Calculated properties

[DFT-HSE06] tetragonal CuGa3As2Te2 (space group P-4m2, No. 115): lattice thermal conductivity in its best direction at 300 K by the Boltzmann equation in HSE06 = 13.80 W/(m K)